Computed values

TASK predicts that triclinic CaGa₂SSe₃ in P1, #1 has a computed band gap of 3.98 eV.

HSE06 predicts that rhombohedral BiFeO3 in R3c has a computed band gap of 3.33 eV.

HSE06 predicts that murdochite-type Mg₆MnO₈ has a computed band gap of 4.57 eV.

HSE06 gives orthorhombic LiCuHfSeS₂ in Cmcm, #63 a computed band gap of 1.06 eV.

r2SCAN+rVV10 predicts that trigonal AgScP₂Se₆ in P3̄1c, #163 has a computed band gap of 1.73 eV.

GW (G0W0 from r2SCAN) gives monoclinic molybdic anhydride in Pc, #7 a computed band gap of 3.83 eV. In experiments on MoO3 (α, orthorhombic), the band gap is 3.0 eV (bulk, approximate value).

OFR2 predicts that tetragonal Hf₄GaSi in I422, #97 has a computed band gap of 0.00 eV.

HSE06 predicts that orthorhombic Ga₃BP₃Sb in Amm2, #38 (on the lattice of Al3BP3Sb) has a computed band gap of 1.50 eV.

HSE06 gives MgZnFe4O8 in R3m a computed band gap of 2.63 eV.

r2SCAN+D3(BJ)-ATM predicts that ZnHfS3 in R-3c has a computed band gap of 1.34 eV.

HSE06 gives monoclinic RbCuAsCl₆ in C2, #5 a computed band gap of 2.18 eV.

r2SCAN gives tetragonal Ca₄Rh in I4₁/amd, #141 a computed band gap of 0.00 eV.

r2SCAN gives Rb2ZnSe2 in Ibam a computed band gap of 2.65 eV.

r2SCAN+rVV10 predicts that Tl2PbCeS4 in P2/m has a computed band gap of 0.25 eV.

LDA gives the (10-10) surface of Hf3Au2CuAl3 in P-62m (5.8 Å film) a computed band gap of 0.00 eV.

r2SCAN+U predicts that Ag2MnTeO6 in R3 has a computed band gap of 1.44 eV.

r2SCAN+rVV10 gives tetragonal C₁₀H₄Cl₄O₂ in I4₁/a, #88 a computed band gap of 3.81 eV.

r2SCAN gives orthorhombic VAu₂ in Immm, #71 a computed band gap of 0.00 eV.

HSE06 predicts that trigonal CsTlSnBr₆ in P312, #149 has a computed band gap of 2.58 eV.

GAM predicts that orthorhombic titanium(II) selenide in Pnma, #62 (-2.4% biaxial strain in the (001) plane) has a computed band gap of 0.00 eV.

HSE06 predicts that NaCdAuTe2 in Pccm has a computed band gap of 1.83 eV.

HSE06 gives Y4ScP5 in I4/m a computed band gap of 0.00 eV.

HSE06 gives Tl2TeBr in Cmcm a computed band gap of 0.00 eV.

r2SCAN predicts that rhombohedral HgZn₄STe₄ in R3m, #160 (+1% uniaxial strain along [1-100]) has a computed band gap of 0.23 eV.